Computed values

V2Co3Sn2 (space group R3m)
functional: r²SCAN
density ρ: 8.44 g/cc
energy relative to competing phases: 40 meV/atom
E_coh: 4.34 eV atom⁻¹
total DOS at the Fermi energy: 0.39 per eV per atom

rock salt ZnSe
functional: r²SCAN
density ρ: 6.381 g/cc
average nearest-neighbor distance: 2.658 angstrom
lattice constant a: 5.316 angstrom
avg. NN distance at the Se site (6 neighbors): 2.658 angstrom
observed: ZnSe (F-43m): density 5.27 g/cm³ (Irtran 4)

CaScBi (space group I4/mmm)
functional: r²SCAN
density ρ: 5.62 g/cc
energy relative to competing phases: -6 meV/atom
E_coh: 3.62 eV atom⁻¹
total DOS at the Fermi energy: 0.46 per eV per atom

Y3VO6 (space group R-3)
functional: r²SCAN
density ρ: 5.06 g/cc
energy relative to competing phases: 27 meV/atom
E_coh: 6.97 eV atom⁻¹

CaCo₂Si₄O₁₂ (space group C2)
functional: r2SCAN+U
density ρ: 3.61 g/cc

Lu₄Sc₄OsIr₇ (space group P4̄3m)
functional: PBEsol
density ρ: 14.62 g/cc
energy relative to competing phases: 33 meV/atom
total DOS at the Fermi energy: 0.21 per eV per atom

NiIrO₄ (space group I4₁md)
functional: r²SCAN
density ρ: 8.81 g/cc
energy relative to competing phases: -2 meV/atom
E_coh: 4.82 eV atom⁻¹
total DOS at the Fermi energy: 0.32 per eV per atom

Zr₂Fe (space group C2/m)
functional: r²SCAN
density ρ: 6.87 g/cc

Sr₆Ni₂AsCl₅ (space group I4/mmm)
functional: r2SCAN+rVV10
density ρ: 3.52 g/cc
energy relative to competing phases: 364 meV/atom
E_coh: 3.68 eV atom⁻¹

ScCoGa (space group P6̄2m)
functional: r²SCAN
density ρ: 6.11 g/cc
energy relative to competing phases: 65 meV/atom
E_coh: 4.32 eV atom⁻¹
total DOS at the Fermi energy: 0.52 per eV per atom

Ti2AgN (space group P4/nmm)
functional: r²SCAN
density ρ: 6.69 g/cc
energy relative to competing phases: 84 meV/atom
E_coh: 5.27 eV atom⁻¹
total DOS at the Fermi energy: 0.46 per eV per atom

spinel Cu₂GeO₄ (space group I4₁/amd)
functional: r2SCAN+U
density ρ: 5.88 g/cc
energy relative to competing phases: 16 meV/atom